At the r2SCAN+rVV10 level, orthorhombic K₂AgSb in Cmcm shows a NLO coefficient d_powder of 0.00 pm/V and a max. d_SHG (all polarizations parallel) of 0.00 pm/V.

According to r²SCAN, orthorhombic GeO in Pmn2₁ has a NLO coefficient d_powder of 18.4 pm/V, a max. d_SHG (all polarizations parallel) of 30.9 pm/V and a Miller's delta of 0.131 pm/V.

According to r²SCAN, chalcopyrite AgGaSe₂ has a NLO coefficient d_powder of 37.0 pm/V, a max. d_SHG (all polarizations parallel) of 50.5 pm/V and a Miller's delta of 0.120 pm/V.

At the r²SCAN level, monoclinic Hf₂(AsO₄)₂(SO₄) in Cc shows a NLO coefficient d_powder of 0.19 pm/V, a max. d_SHG (all polarizations parallel) of 0.40 pm/V and a Miller's delta of 0.034 pm/V.

At the r²SCAN level, orthorhombic Ca₂MgWN₄ in Pmn2₁ shows a NLO coefficient d_powder of 2.39 pm/V, a max. d_SHG (all polarizations parallel) of 2.95 pm/V and a Miller's delta of 0.048 pm/V.